First-principles data

Li4WO5 [P-1] / r²SCAN / EST (electron) 0.72 eV / self-trapped electron level depth 1.80 eV / W-centered electron polaron level depth 1.80 eV
KBaSrYTi4O12 [#13] / r²SCAN / EST (electron) 0.84 eV / self-trapped electron level depth 1.99 eV / Ti-centered electron polaron level depth 1.99 eV